When PbVO3 (P4mm) is calculated with PBEsol, the unit-cell volume (5 atoms) is 66.70 Å³.
We ran GFN1-xTB (tight binding) on SnPbSi8Ge8C2 (P1) and found that its unit-cell volume (20 atoms) is 420.8 Å³.
When Ni2ZnPb (Fm-3m) is calculated with PBEsol, the unit-cell volume is 226.6 Å³, the number of atoms in the cell is 16 and the volume per atom is 14.16 Å³.
When Co₃Er₂Ge₅ (No. 15) is calculated with r²SCAN, the unit-cell volume (Z = 4) is 631.6 Å³.
When NdRbS₂ (No. 186) is calculated with r²SCAN, the unit-cell volume is 238.1 Å³, the number of atoms in the cell is 8 and the volume per atom is 29.76 Å³.
When Fe₅PtPd₂ (No. 65) is calculated with r²SCAN, the unit-cell volume (Z = 2) is 215.2 Å³ and the volume per atom is 13.45 Å³.
When Li2TaNbO6 (Fm-3m) is calculated with PBEsol, the unit-cell volume (40 atoms) is 484.8 Å³ and the volume per atom is 12.12 Å³.
When HfBa₂S₄ (No. 139) is calculated with r²SCANh, the unit-cell volume is 386.1 Å³, the number of atoms in the cell is 14 and the volume per atom is 27.58 Å³.
When InBiBa₂Se₅ (No. 36) is calculated with r²SCAN+D4, the unit-cell volume is 1102 Å³, the number of formula units Z is 4 and the volume per atom is 30.61 Å³.
We ran LDA on LuTaO4 (P-4m2) and found that its unit-cell volume (Z = 1) is 63.39 Å³.
When LiRbBr₂ (No. 36) is calculated with r²SCAN, the unit-cell volume (16 atoms) is 507.0 Å³.
When Au₂Pd₃Ti (No. 65) is calculated with PET-OMat-S (machine-learned potential), the unit-cell volume is 192.2 Å³ and the number of formula units Z is 2.
When In2Al4N5P (P3m1) is calculated with PBEsol, the unit-cell volume is 161.4 Å³ and the number of atoms in the cell is 12.
We ran MACE-MPA-0 (machine-learned potential) on Al3Bi2SbO6 (C2/m) and found that its unit-cell volume (24 atoms) is 329.4 Å³.
We ran LDA on GeSc₂Te₄ (No. 119) and found that its unit-cell volume is 383.7 Å³ and its number of atoms in the cell is 14.
We ran r²SCAN on AuLiSe (No. 194) and found that its unit-cell volume is 121.7 Å³ and its number of atoms in the cell is 6.
When FeIr(BO3)2 (R-3) is calculated with r²SCAN+U, the unit-cell volume (hexagonal axes) is 274.2 Å³, the number of formula units Z is 3 and the volume per atom is 9.140 Å³.
When Mg4Se3Te (Cm) is calculated with PET-OMat-S+D3(BJ) (machine-learned potential), the unit-cell volume is 440.3 Å³, the number of atoms in the cell is 16 and the volume per atom is 27.52 Å³.
When NiKSbBr₂Cl₄ (No. 5) is calculated with PET-OMat-S (machine-learned potential), the unit-cell volume is 561.8 Å³ and the number of atoms in the cell is 18.
When orthorhombic ZnGeN2 (Pna21) is calculated with PET-OMat-S+D3(BJ) (machine-learned potential), the unit-cell volume is 183.6 Å³, the number of formula units Z is 4 and the volume per atom is 11.47 Å³.
When MgNb2Co2 (P4/mbm) is calculated with r²SCAN, the unit-cell volume is 151.9 Å³, the number of atoms in the cell is 10 and the volume per atom is 15.19 Å³.
When Cr₂W₃ (No. 123) is calculated with PET-OMat-S (machine-learned potential), the unit-cell volume (10 atoms) is 143.7 Å³.
We ran LDA on Rh₂TaMg (No. 225) and found that its unit-cell volume (Z = 4) is 234.7 Å³.
We ran r²SCAN+rVV10 on Ga3N2O2F11 (C2/c) and found that its unit-cell volume (72 atoms) is 846.7 Å³.
When RhBiS (No. 198) is calculated with r²SCAN+rVV10, the unit-cell volume is 233.4 Å³, the number of atoms in the cell is 12 and the volume per atom is 19.45 Å³.
When MnCoLiO₄ (No. 74) is calculated with r²SCAN, the unit-cell volume is 257.9 Å³ and the number of formula units Z is 4.
We ran PET-OMAD-S (machine-learned potential) on InZnZr₂ (No. 65) and found that its unit-cell volume is 156.9 Å³ and its number of formula units Z is 2.
When HgZn₂CdSe₃Te (No. 8) is calculated with r²SCANh, the unit-cell volume (16 atoms) is 434.8 Å³ and the volume per atom is 27.18 Å³.
We ran r²SCAN on RaAg2 (I41/amd) and found that its unit-cell volume is 382.7 Å³ and its number of atoms in the cell is 12.
We ran PBE on zircon-type ScPO₄ (No. 141) and found that its unit-cell volume (24 atoms) is 259.2 Å³.
We ran PBEsol on NiPd₂Co (No. 123) and found that its unit-cell volume is 50.66 Å³ and its number of formula units Z is 1.
When PbNbTiHf (No. 99) is calculated with r²SCAN, the unit-cell volume (Z = 1) is 80.47 Å³ and the volume per atom is 20.12 Å³.